Q: What does DFT (r2SCAN) give for Mg4ZrNb3N8 (space group R-3m)?
A: The absorption cross section per unit volume of a small sphere in water from 400 to 700 nm is 5.7 μm²/μm³ and the absorption cross section per unit volume of a small sphere in water from 700 to 1350 nm is 21 μm²/μm³.

Task: estimate the optB86b-vdW result for hexagonal ordered W0.2Mo0.8C (space group P-6m2).
Answer: near-Fermi-level density of states (DOS, window half-width ≈ 0.2 eV) 0.207 states/eV per atom

Task: estimate the r²SCAN+D3(BJ) result for a sheet of monoclinic VTe2 (space group C2/m) (1 layer).
Answer: cleavage energy Ecl 0.46 J/m^2

Task: estimate the r²SCAN with HSE06 band edges result for N on O's site in BaIn2O4 (space group P21/c) (site 4e at 0.46 0.6 0.19).
Answer: zero-phonon energy for hole capture at a centre of charge -1 1.60 eV and classical barrier height Eb for nonradiative h⁺ capture at q = -1 0.13 eV

Q: What does DFT (r2SCAN) give for the (100) surface of MgAlBO4 (space group Pnma) (ending in Mg over 2 O, from the bulk band edges)?
A: The surface ionization energy is 5.65 eV.

Q: What does DFT (r2SCAN) give for Ga at the Mg position next to Ga at the Mg position in cubic MgO (magnesium oxide) (space group Fm-3m)?
A: The E_rel (lowest found at r = 4.21 Å, q = +2, zero at the nearest pair) is -0.02 eV.

Task: estimate the DFT (r2SCAN) result for cubic ThIn3 (space group Pm-3m).
Answer: Th-site Vzz 0.00 ×10²¹ V/m², In-site Vzz 14.6 ×10²¹ V/m², EFG asymmetry (In) 0.00, In NQCC (absolute value) 272 MHz and highest-frequency In NQR line 45.3 MHz

Q: What does r²SCAN+D4 give for W2O3I4 (space group C2/m) (remark: the magnetic order is undecided)?
A: The largest local moment is 0.05 μ_B, the magnetization is 0.01 T, the magnitude of the spin polarization at the Fermi level is 3 % and the energy of the lowest non-ferromagnetic order relative to the ferromagnetic state is -5 meV per magnetic atom.

Task: estimate the DFT (r2SCAN) result for tetragonal Au3Zn4Ga (space group P4/mmm).
Answer: calculated Eg 0.00 eV

Q: What does r²SCAN+U give for trigonal NiPtGeO6 (space group P-31c)?
A: The square root of the per-axis mean-square displacement (MSD) of Ni at 0 K is 0.039 Å, the square root of the per-axis mean-square displacement (MSD) of Pt at 0 K is 0.025 Å, the square root of the per-axis mean-square displacement (MSD) of Ge at 0 K is 0.035 Å and the square root of the per-axis mean-square displacement (MSD) of O at 0 K is 0.052 Å.

Task: estimate the r²SCAN with HSE06 band edges result for a substitutional Mg impurity in diamond cubic silicon (in the growth regime where the defect forms most readily) (remark: further charges may be stable).
Answer: midgap formation energy 2.94 eV

Task: estimate the PET-OMat-S (machine-learned potential) result for TaIr2Ga (space group P4/mmm).
Answer: frequency of the lowest Γ-point optical mode (negative values denote imaginary frequencies) 82.13 cm^-1